DFT results

formula, space group, functional, polycrystalline P-wave velocity VP [km s⁻¹], transverse elastic wave velocity vt of the polycrystalline material [km s⁻¹], Debye temperature θD calculated from elastic constants [K]
Ta₉Ir₈AuGa₂Ge₇, "I4̄m2, tetragonal", "r2SCAN, from the elastic constants", 4.81, 2.45, 311